Computed values

## ScIn<sub>2</sub>CrS<sub>6</sub> (scandium indium chromium sulfide) (R3, No. 146)
r²SCAN and PBEsol+U results
ε(0): 20.7